When Tl2Ni3CoS6 (P-3m1) is calculated with r²SCAN, the density is 6.35 g/cm³, the energy above competing phases is 28 meV/atom, the cohesive energy is 3.83 eV/atom and the states at Fermi level is 0.40 per eV per atom.
We ran r2SCAN with HSE06 band edges on the Mg_Na defect in antiperovskite Na3OCl (growth conditions giving the lowest defect formation energy) (remark: further charges may be stable) and found that its formation energy with Fermi level at valence band top (charge +1) is -1.23 eV and its formation energy with Fermi level at valence band top (charge 0) is 2.33 eV.
We ran r²SCAN on VB3 (R-3m) and found that its elastic constant (C11) is 589 GPa, its elastic constant (C12) is 90.5 GPa, its elastic constant (C13) is 114 GPa, its elastic constant (C33) is 685 GPa, its elastic constant (C44) is 209 GPa and its elastic constant (C14) is 0.4 GPa.
When the W4Ir5Zn(101) surface (P4/mmm) (slab thickness = 11.0 Å) is calculated with HSEsol, the calculated band gap is 0.00 eV.
We ran r2SCAN+rVV10 on Li2VF6 (R-3) and found that its density is 3.13 g/cm³, its energy above competing phases is 69 meV/atom and its cohesive energy is 4.67 eV/atom.
We ran G0W0+BSE on SnC2N2Se2 (P-1) and found that its binding energy of the lowest direct exciton is 0.480 eV and its refractive index at 589 nm with excitons is 2.577.
When Bi2TeSe2 (R3m) is calculated with r2SCAN+rVV10, the highest phonon frequency is 172 cm-1, the highest longitudinal phonon frequency at gamma is 171 cm-1, the mean phonon frequency is 94 cm-1, the Debye temperature of the mean phonon frequency is 181 K, the widest phonon gap is 0 cm-1 and the zero point energy is 17.5 meV/atom.
When IrB (Cmcm) is calculated with r²SCAN, the plasma energy is 3.7 eV, the root mean square Fermi speed is 0.75 ×10⁶ m/s, the states of both spins at Fermi level is 0.11 per eV per atom, the electron phonon coupling lambda is 0.14, the transport electron phonon coupling is 0.15 and the phonon energy below which half of the transport coupling lies is 13 meV.
We ran r²SCAN on LaNi (Cmcm) and found that its cohesive energy is 4.54 eV per atom.
We ran r²SCAN on RhCu12Ga3 (P4/mmm) and found that its shear modulus is 54 GPa and its Young's modulus is 145 GPa.
When MgPt6Sb (P4/mmm) is calculated with r²SCAN, the formation energy is -0.44 eV per atom.
We ran r2SCAN with HSE06 band edges on the C_O defect in alpha-boron suboxide (growth conditions giving the lowest defect formation energy) (remark: further charges may be stable) and found that its formation energy with Fermi level in mid gap is 0.34 eV.